Simulation summary

According to PBEsol, KTlH2F4 [I422] has an elastic stiffness c13 of 18.81 GPa, an elastic stiffness c33 of 49.91 GPa, an elastic stiffness c44 of 7.72 GPa, a Hill-averaged Poisson ratio of 0.335, a longitudinal wave speed cL in a polycrystal of 3.094 km s⁻¹ and a speed of sound (shear waves, polycrystal) of 1.541 km s⁻¹.
According to r2SCAN+rVV10, monoclinic NbS2Br2 [C2/m] has an average volume per atom of 24.3 Å³ per atom.
According to LDA, tetragonal Ga2TiIn [P4/mmm] has a lowest zone-center optical phonon frequency (negative if imaginary) of 112.1 cm-1.
According to r2SCAN, tetragonal EuSrGe2N4 [I-4] has a net spin moment of 0.88 μB/atom.
According to HSE06+SOC, CB electrons in orthorhombic IrLaO3 [Pnma] has a S (300 K, doping 1e+18 cm⁻³) of -616 uV/K, a S (300 K, doping 1e+19 cm⁻³) of -419 uV/K, a S (300 K, doping 1e+20 cm⁻³) of -233 uV/K and a S (300 K, doping 1e+21 cm⁻³) of -100 uV/K.
At the r2SCAN level, orthorhombic Al2GeSe4 [Cccm] shows an electron effective mass along b of 0.24 m_0, an effective mass of electrons along the crystallographic a axis of 0.80 m_0 and an effective electron mass in the c direction of 1.7 m_0.
At the r2SCAN level, amorphous Ti75Nb20Ge5 oxide (remark: a learned potential made the glass) shows a DC dielectric constant of 24.828.
According to r2SCAN+D3, Cu3Ba4Ge20 clathrate has a longitudinal sound speed of 4.32 km s⁻¹, a speed of sound (shear) of 2.37 km s⁻¹ and a T_Debye of 279 K. Experiment gives Cu3Ba4Ge20 (Pm-3n) a Debye temperature of 306 K (clathrate, calorimetric, heat capacity).
According to r2SCAN+U, trigonal IrScFeO6 [P-31c] (at 300 K) has a phonon frequency at which cumulative κ_lat reaches 50% of the total of 64 cm-1 and a phonon frequency at which cumulative κ_lat reaches 90% of the total of 239 cm-1.
At the r2SCAN level, tetragonal NbCaNa2F8 [I-4m2] shows a Nb magnetic moment of 0.56 Bohr magnetons.
At the r2SCAN level, hexagonal Ga6Ni4Ba [P-6m2] shows a 5p orbital population per Ba atom (occupied states) of 5.9, a Ba 5p-band center vs. EF (occupied states) of -13.01 eV, a 3d orbital population per Ni atom (occupied states) of 8.9, a Ni 3d-band center vs. EF (occupied states) of -1.87 eV, a 4s orbital population per Ga atom (occupied states) of 1.2 and a Ga 4s-band center vs. EF (occupied states) of -6.31 eV.
At the r2SCAN+SOC level, electrons in Ga2S3 [Cm] shows a peak relaxation-time-normalized power factor at 300 K with S at least 100 μV K⁻¹ in absolute value of 7.8 ×10¹⁰ W/(m K² s).
According to vdW-DF3-opt1, Ni3Sn [Pmmn] has a mean density of states in a window of roughly ±0.2 eV centred on EF of 0.635 states/eV per atom.
According to r2SCAN, NbMo4Cr [P4/mmm] has a color coordinate L* of 82, a CIELAB red-green coordinate a* of 0.00, a CIELAB b* of 3 and a CIELAB chroma C* of 3.
At the r2SCAN with HSE06 band edges level, a Sb-on-In antisite defect in monoclinic InSbO4 [P21/c] (in the growth that favours it most) (remark: further charges may be stable) shows a formation energy for EF in the middle of the band gap of -2.07 eV.
According to r2SCAN+rVV10, BaGaAs [P3m1] has a convex hull distance ΔE_hull of 121 meV/atom, an energy of cohesion of 3.66 eV per atom and a theoretical density of 5.54 g/cm3.